PET-OMAD-S (machine-learned potential) run on Ge2Si (P-3m1) finished: unit cell volume = 130.4 Å³, number of formula units Z = 2